First-principles data

1. HfGeO4 (I41/a), (101) surface, 13.2 Å film: vdW-DF3-opt1 surface electron affinity χ 3.05 eV